Simulation summary

- Ag1 Ga1 Pt2 Sc4 (space group R-3m, rhombohedral): DFT (r2SCAN) permittivity at 633 nm (ε1) -1.6, permittivity at 633 nm (ε2) 6.6
- Er1 Tl1 (space group Pm-3m, cubic): DFT (r2SCAN) permittivity at 633 nm (ε1) -5.2, permittivity at 633 nm (ε2) 26
- Fe1 Ni1 (space group I4<sub>1</sub>/amd, tetragonal): DFT (r2SCAN) permittivity at 633 nm (ε1) -4.9, permittivity at 633 nm (ε2) 30
- Ag6 Al5 (space group P-1, triclinic): DFT (r2SCAN) permittivity at 633 nm (ε1) -19, permittivity at 633 nm (ε2) 19
- Nb3Mo7 (space group C2/m): DFT (r2SCAN) permittivity at 633 nm (ε1) -1.6, permittivity at 633 nm (ε2) 26
- Ca3 Sn2 Zn4 (space group C2/m, monoclinic): DFT (r2SCAN) permittivity at 633 nm (ε1) -5.6, permittivity at 633 nm (ε2) 26
- Al5 Au7 Y1 (space group Imm2, orthorhombic): DFT (r2SCAN) permittivity at 633 nm (ε1) -14, permittivity at 633 nm (ε2) 23
- Ir3 La8 P1 Te4 (space group R-3m, rhombohedral): r2SCAN+rVV10 permittivity at 633 nm (ε1) 14, permittivity at 633 nm (ε2) 4.5